Calculated properties

* Cl2O3Pd4 (space group I-4m2, No. 119): the learned potential PET-MAD, at its own relaxed structure and not DFT's mean atomic volume of the MLFF-optimized structure 15.75 Å³/atom, MLFF-predicted E_form after MLFF relaxation -0.552 eV atom⁻¹, MLIP energy above competing phases (MLIP-relaxed structures) 59 meV per atom
* Co5Na3O10 (space group C2/m, No. 12): the learned potential PET-OMATPES, at its own relaxed structure and not DFT's mean atomic volume of the MLFF-optimized structure 10.37 Å³/atom, MLFF-predicted E_form after MLFF relaxation -1.440 eV atom⁻¹, MLIP energy above competing phases (MLIP-relaxed structures) 28 meV per atom
* niobium oxide diiodide (space group Immm, No. 71): the learned potential PET-MAD, at its own relaxed structure and not DFT's mean atomic volume of the MLFF-optimized structure 29.11 Å³/atom, MLFF-predicted E_form after MLFF relaxation -1.427 eV atom⁻¹, MLIP energy above competing phases (MLIP-relaxed structures) 13 meV per atom
* Cl2F4FePb2 (space group I4/mmm, No. 139): the learned potential PET-OMATPES, at its own relaxed structure and not DFT's mean atomic volume of the MLFF-optimized structure 18.60 Å³/atom, MLFF-predicted E_form after MLFF relaxation -2.064 eV atom⁻¹, MLIP energy above competing phases (MLIP-relaxed structures) 79 meV per atom